DFT results

Crystal, Space group, System, Method, εzz (z normal to the (110) plane) [%]
TiSiC2, #115, +1% (110) biaxial strain, DFT-PBEsol, -1.451